Simulation summary

IrAsTe (P213), carriers: holes, per-atom: 0.05 / r2SCAN / r2SCAN superconducting transition temperature at a doping of 0.05 holes per atom 2.4 K / r2SCAN superconducting transition temperature from anisotropic theory with 0.05 holes per atom 2.5 K / electron-phonon coupling strength calculated with r2SCAN at a hole concentration of 0.05 per atom 0.49 / logarithmic average frequency of the Eliashberg function α²F(ω) from r2SCAN with 0.05 doped holes per atom 19.3 meV